Calculated properties

According to r2SCAN+rVV10, InSb3 (No. 166) has a cell volume V (hexagonal axes, 24 atoms) of 702.5 Å³.
At the HSE level, Al2TiO5 (Cc) shows a cell volume V of 297.3 Å³ and a number of formula units Z of 4.
According to r2SCAN+D3(BJ), AgNCO (No. 11) has a cell volume V of 113.5 Å³, a number of atoms in the cell of 8 and a volume per atom of 14.19 Å³.
At the r²SCAN level, Bi15YO24 (No. 6) shows a cell volume V (40 atoms) of 682.0 Å³.